Computed values

* TaCoNi (I4mm): MVS total magnetic moment per atom 0.18 Bohr magnetons per atom
* Na3YBi2Te6 (C2/m): r²SCAN+rVV10 E above hull 5 meV/atom, cohesive energy 3.27 eV/atom, mass density 5.81 g/cm³, DFT+SOC formation energy -0.902 eV/atom
* GaAl3AsSb3 (Amm2): rev-vdW-DF2 bulk modulus B0 51 GPa
* Y2Cu4P5 (I4/mmm): r2SCAN meta-GGA perceptual lightness L* 71, a* (CIELAB colour) 0.00, b* value 7, chroma (C*ab) 7
* Ba3Zn4Ge2(110) surface (C2/m), 8.2-Å-thick slab: r²SCAN+SOC (remark: doubtful: it includes the strain energy of another functional's geometry) γ_surf 0.79 J m-2
* CaCoN3 (C2/m): r²SCAN shifted to the HSE06 gap calculated optical absorption onset relative to Eg 0.27 eV, absorption threshold for vertical transitions at α = 10 μm⁻¹ 2.56 eV, theoretical maximum power conversion efficiency of a 0.5 μm thick solar cell from direct absorption 20.5 %
* Fr4MnSb2Cl12 (R-3m): HSE06 hybrid DFT calculated electronic band gap 3.37 eV
* amorphous Si45N21C18H16 at 2.093 g/cm³: r²SCAN+rVV10 (remark: a learned potential made the glass) high-frequency dielectric constant 5.27, static relative permittivity 7.84
* Co8Ru (I4/mmm): HSE06 hybrid DFT cell volume per atom 11.7 A^3/atom
* Pt6B (Fddd): r2SCAN meta-GGA bandgap calculated with spin–orbit coupling (SOC) 0.00 eV
* Pt2Ge (P31m), Cu substitutional on Ge (site 1 of 2), substituted fraction x = 1/9: DFT (PBEsol) DOS near EF (about ±0.4 eV) 0.429 states/eV per atom
* ZnCrF6 (R-3): HSE06 hybrid DFT calculated electronic band gap 3.09 eV
* C12H12Br2CuN2O3 (P-1): r²SCAN+rVV10 formation energy from the elements -0.18 eV/atom
* LiGdCl4 (I41/a): r2SCAN meta-GGA highest lattice vibrational frequency 389 1/cm, ωLO,max at Γ 388 1/cm, mean vibrational frequency 176 1/cm, TD derived from the average phonon frequency 338 K, maximum phonon gap width Δω_max 30 1/cm, ZPVE 32.8 meV/atom
* Ca3Zn3Al (C2/m): r2SCAN meta-GGA calculated electronic band gap 0.00 eV
* C20H10Cl2N2 (C2/c): r²SCAN+rVV10 E above hull 284 meV/atom, cohesive energy 5.56 eV/atom, mass density 1.61 g/cm³